Calculated properties

At the r²SCAN+rVV10 level, amorphous Ti54Bi46 oxide (remark: a learned potential made the glass) shows a vibrational entropy at 300 K of 2.69 k_B per atom and a zero-point energy of 63.4 meV/atom. At the r2SCAN level, non-crystalline Co0.8Hf0.2 (remark: a learned potential made the glass) shows a vibrational entropy at 300 K of 3.98 k_B per atom and a zero-point energy of 32.2 meV/atom. According to r²SCAN+rVV10, glassy C0.63Si0.37 (2.143 g/cc) (remark: a learned potential made the glass) has a vibrational entropy at 300 K of 1.35 k_B per atom and a zero-point energy of 112 meV/atom. At the r²SCAN+rVV10 level, glassy Ta0.52Ti0.21Ge0.2Hf0.07O2.26 (remark: a learned potential made the glass) shows a vibrational entropy at 300 K of 2.33 k_B per atom and a zero-point energy of 73.9 meV/atom. According to r²SCAN+rVV10, amorphous Si32Ge13Te55 (remark: a learned potential made the glass) has a vibrational entropy at 300 K of 4.75 k_B per atom and a zero-point energy of 31.9 meV/atom. At the r²SCAN+rVV10 level, glassy As27Ge27S26Se20 (remark: a learned potential made the glass) shows a vibrational entropy at 300 K of 4.28 k_B per atom and a zero-point energy of 33.3 meV/atom. According to r²SCAN+rVV10, glassy Si–H (89 at.% Si and 11 at.% H, 2.263 g/cc) (remark: a learned potential made the glass) has a vibrational entropy at 300 K of 2.29 k_B per atom and a zero-point energy of 75.2 meV/atom. According to r²SCAN+rVV10, glassy Si0.81La0.14Al0.05OxNy (N/(N+O) = 0.19) (remark: a learned potential made the glass) has a vibrational entropy at 300 K of 1.76 k_B per atom and a zero-point energy of 98.8 meV/atom. At the r²SCAN+rVV10 level, glassy Sn0.57In0.2Ga0.14Al0.09O1.785 (remark: a learned potential made the glass) shows a vibrational entropy at 300 K of 2.33 k_B per atom and a zero-point energy of 69.4 meV/atom. According to r²SCAN+rVV10, glassy Zr0.44Hf0.37Ta0.19O2.095 (remark: a learned potential made the glass) has a vibrational entropy at 300 K of 2.35 k_B per atom and a zero-point energy of 69.0 meV/atom. At the r²SCAN+rVV10 level, amorphous Hf88Y12 oxide (remark: a learned potential made the glass) shows a vibrational entropy at 300 K of 2.47 k_B per atom and a zero-point energy of 66.6 meV/atom. At the r²SCAN+rVV10 level, glassy Ta0.8Hf0.13Sc0.07O2.365 (remark: a learned potential made the glass) shows a vibrational entropy at 300 K of 2.44 k_B per atom and a zero-point energy of 71.2 meV/atom. At the r2SCAN level, non-crystalline Co81Hf10Ta9 (remark: a learned potential made the glass; some cells are partly ordered) shows a vibrational entropy at 300 K of 3.85 k_B per atom and a zero-point energy of 33.5 meV/atom. According to r²SCAN+rVV10, glassy Si0.55Al0.45OxNy (N/(N+O) = 0.31) (remark: a learned potential made the glass) has a vibrational entropy at 300 K of 1.48 k_B per atom and a zero-point energy of 101 meV/atom. At the r2SCAN level, non-crystalline B24Ca54Si15Zr7 (remark: a learned potential made the glass) shows a vibrational entropy at 300 K of 3.64 k_B per atom and a zero-point energy of 45.2 meV/atom. According to r²SCAN+rVV10, amorphous Zr52Y48 oxide (remark: a learned potential made the glass) has a vibrational entropy at 300 K of 2.42 k_B per atom and a zero-point energy of 63.7 meV/atom. According to r²SCAN+rVV10, glassy B0.5Y0.32Al0.18O1.5 (remark: a learned potential made the glass) has a vibrational entropy at 300 K of 1.86 k_B per atom and a zero-point energy of 101 meV/atom. At the r²SCAN+rVV10 level, glassy Zn0.75Sn0.2In0.05O1.225 (remark: a learned potential made the glass) shows a vibrational entropy at 300 K of 2.73 k_B per atom and a zero-point energy of 60.1 meV/atom. According to r²SCAN+rVV10, amorphous Sb22S78 (remark: a learned potential made the glass) has a vibrational entropy at 300 K of 4.20 k_B per atom and a zero-point energy of 37.2 meV/atom. According to r²SCAN+rVV10, glassy La0.95Sc0.05OxNy (N/(N+O) = 0.19) (remark: a learned potential made the glass) has a vibrational entropy at 300 K of 3.31 k_B per atom and a zero-point energy of 46.8 meV/atom. According to r²SCAN+rVV10, amorphous Y54Hf34Ti12 oxide (remark: a learned potential made the glass) has a vibrational entropy at 300 K of 2.48 k_B per atom and a zero-point energy of 64.1 meV/atom. According to r²SCAN+rVV10, glassy As26S33Se41 (remark: a learned potential made the glass) has a vibrational entropy at 300 K of 4.65 k_B per atom and a zero-point energy of 31.4 meV/atom. According to r²SCAN+rVV10, glassy Al0.73Zr0.27O1.635 (remark: a learned potential made the glass) has a vibrational entropy at 300 K of 1.76 k_B per atom and a zero-point energy of 84.4 meV/atom. According to r²SCAN+rVV10, glassy Si0.66Al0.34O1.83 (remark: a learned potential made the glass) has a vibrational entropy at 300 K of 1.72 k_B per atom and a zero-point energy of 100 meV/atom.